Simulation summary

We ran optB88-vdW on Co$_5$Mo [P$\bar{6}$2m, no. 189] and found that its cell volume V is 67.23 Å³ and its number of atoms in the cell is 6. When B$_4$GaP$_4$Sb [I$\bar{4}$, no. 82] is calculated with vdW-DF-cx, the unit-cell volume is 291.3 Å³ and the number of formula units Z is 2. We ran PBEsol on Cs2KRbAg2Sb2 [Pm] and found that its unit cell volume is 302.0 Å³, its number of formula units Z is 1 and its volume per atom is 37.75 Å³. We ran r2SCAN on Ba3Sn2S [Cmmm] and found that its conventional cell volume (Z = 2) is 458.6 Å³ and its volume per atom is 38.22 Å³. We ran PBEsol+D3 on Au$_2$BrClI$_4$ [Pm, no. 6] and found that its conventional cell volume is 248.8 Å³, its number of formula units Z is 1 and its volume per atom is 31.10 Å³. When Sc6BiSbPS3 [C2] is calculated with HSE06, the cell volume (24 atoms) is 491.3 Å³. When C$_3$NbWZr [P3m1, no. 156] is calculated with MACE-MPA-0 (machine-learned potential), the cell volume V (6 atoms) is 69.14 Å³. We ran MACE-MPA-0 (machine-learned potential) on MoO$_6$W [Pmma, no. 51] and found that its cell volume V is 229.3 Å³, its number of formula units Z is 2 and its volume per atom is 14.33 Å³. When CoSe$_8$Ti$_4$ [C2/m, no. 12] is calculated with PBEsol, the volume of the conventional unit cell is 485.0 Å³ and the number of atoms in the cell is 26. When AgCs$_2$F$_6$Na [Fm$\bar{3}$m, no. 225] is calculated with SevenNet-0 (machine-learned potential), the cell volume V (40 atoms) is 741.9 Å³. We ran PBEsol on S$_3$Se$_2$Zn$_5$ [Cm, no. 8] and found that its volume of the unit cell is 409.6 Å³ and its number of formula units Z is 2. When As$_4$Ga$_2$MgSi [I$\bar{4}$2m, no. 121] is calculated with HSE06, the unit cell volume is 371.0 Å³ and the number of atoms in the cell is 16. We ran PBE on FeInY$_2$ [P6$_3$cm, no. 185] and found that its volume of the conventional unit cell (24 atoms) is 555.4 Å³. When Li4Sc2Si2O9 [P1] is calculated with r2SCAN, the unit cell volume (17 atoms) is 205.9 Å³. When PbS [C2/m] is calculated with r2SCAN+rVV10, the unit cell volume is 2560 Å³ and the number of atoms in the cell is 84. When MoRhNi2 [P4/mmm] is calculated with r2SCAN, the cell volume is 50.07 Å³ and the number of formula units Z is 1.